{"formula": "Sr2Cu3AgAs4", "sg": "No. 115", "xc": "r2SCAN", "distance to the convex hull [meV/atom]": 16, "cohesive energy per atom [eV per atom]": 3.55, "DOS at EF [per eV per atom]": 0.37, "bare electronic specific heat coefficient γ [mJ/(mol K²)]": 8.7, "density [g cm⁻³]": 6.60}
{"formula": "URe2", "sg": "Cmcm", "xc": "r2SCAN", "distance to the convex hull [meV/atom]": 0.0, "cohesive energy per atom [eV per atom]": 6.88, "DOS at EF [per eV per atom]": 1.18, "bare electronic specific heat coefficient γ [mJ/(mol K²)]": 8.34, "density [g cm⁻³]": 18.56, "ΔEf with SOC [eV per atom]": -0.077}
{"formula": "AuBe5-type ZrNi5", "sg": "F-43m", "xc": "PBEsol+DMFT at 600 K with a fixed double counting", "DMFT magnetic-ion character of the band-edge states (lesser of the two edge values, 0 if there is no gap or a broad band defines it) [%]": 0.00, "electronic heat capacity coefficient by DMFT [mJ/(mol K²)]": 32.16, "lab value": "Sommerfeld coefficient = 34.5 mJ/(mol K²) (AuBe5 type)"}
{"formula": "BaCuP", "sg": "No. 187", "xc": "r2SCAN", "absolute entropy at 298.15 K [J/(mol K)]": 110.61}
{"formula": "HgCdTe2", "sg": "No. 122", "xc": "r2SCAN+rVV10", "constant-volume heat capacity at 50 K [J/(mol K)]": 57.2, "constant-volume heat capacity at 100 K [J/(mol K)]": 83.6, "constant-volume heat capacity at 200 K [J/(mol K)]": 95.2, "constant-volume heat capacity at 298 K [J/(mol K)]": 97.6, "constant-volume heat capacity at 600 K [J/(mol K)]": 99.2, "constant-volume heat capacity at 1000 K [J/(mol K)]": 99.6}
{"formula": "Sc4SbAs3", "sg": "Pm-3m", "xc": "PBEsol", "remark": "doubtful: differences from other cells or methods may come from unequal k-meshes, smearings or other settings", "Cp (300 K) [J/(mol K)]": 189.52, "absolute entropy at 298.15 K [J/(mol K)]": 249.84}
{"formula": "Hf2Ni9As", "sg": "No. 123", "xc": "r2SCAN", "distance to the convex hull [meV/atom]": 51, "cohesive energy per atom [eV per atom]": 5.14, "DOS at EF [per eV per atom]": 0.32, "bare electronic specific heat coefficient γ [mJ/(mol K²)]": 9.0, "density [g cm⁻³]": 10.96, "ΔEf with SOC [eV per atom]": -0.357}
{"formula": "ZrGeO4", "sg": "No. 141", "xc": "r2SCAN", "lattice vibrational entropy at 50 K [J/(mol K)]": 3.6, "lattice vibrational entropy at 100 K [J/(mol K)]": 21.0, "lattice vibrational entropy at 200 K [J/(mol K)]": 65.4, "lattice vibrational entropy at 298 K [J/(mol K)]": 104.4, "lattice vibrational entropy at 600 K [J/(mol K)]": 190.8, "lattice vibrational entropy at 1000 K [J/(mol K)]": 262.8}